Simulation summary

Nb10Ga3Sn3 (space group No. 42) by r2SCAN → ε_2^inter(0.5 eV) 69, ε_2^inter(0.75 eV) 46, ε_2^inter(1 eV) 35, ε_2^inter(1.25 eV) 30, ε_2^inter(1.5 eV) 28, ε_2^inter(2 eV) 22
V6AlSn (space group No. 200) by r2SCAN → ε_2^inter(0.5 eV) 60, ε_2^inter(0.75 eV) 50, ε_2^inter(1 eV) 41, ε_2^inter(1.25 eV) 34, ε_2^inter(1.5 eV) 27, ε_2^inter(2 eV) 27
SrMg2InGa (space group No. 107) by r2SCAN → ε_2^inter(3 eV) 14, ε_2^inter(5 eV) 3.6
Zr6Si2P (space group No. 189) by r2SCAN → ε_2^inter(0.5 eV) 53, ε_2^inter(0.75 eV) 39, ε_2^inter(1 eV) 33, ε_2^inter(1.25 eV) 35, ε_2^inter(1.5 eV) 36, ε_2^inter(2 eV) 24